## ZnSnO3 in R3m, sheet, 3 layers
r2SCAN+D3(BJ) results
energy of cleavage: 0.62 J/m^2

## CeBiTe in P4/nmm, using the LaBiTe cell parameters
DFT (LDA) results
theoretical energy band gap: 0.00 eV

## amorphous Hf59La22Ti19 oxide
r2SCAN+rVV10 results
remark: a learned potential made the glass
isochoric specific heat capacity from harmonic phonons at 500 K: 0.370 J g⁻¹ K⁻¹
isochoric specific heat capacity from harmonic phonons at 600 K: 0.381 J g⁻¹ K⁻¹

## Li$_8$TaNb$_7$O$_{24}$ in R3, oxygen-site fluorine, on the 9b lattice site at 0.02, 0.67, 0.22
DFT-HSE06 results
remark: further charges may be stable
charge-state transition level (0/1+) referenced to the VBM: 4.28 eV
charge-state transition level (0/1+) under the CBM: 0.85 eV